Simulation summary

[r2SCAN meta-GGA] K₂CaNpF₈ (I-4m2), 237Np Mössbauer spectrum: Np isomer shift relative to NpAl₂ = -4 mm/s
[r2SCAN meta-GGA] Cs₃NpCl₈ (Cc), 237Np Mössbauer spectrum: Np isomer shift relative to NpAl₂ = -21 mm/s
[r2SCAN+rVV10] Tl₂NpBr₆ (P-31m), 237Np Mössbauer spectrum: Np isomer shift relative to NpAl₂ = -2 mm/s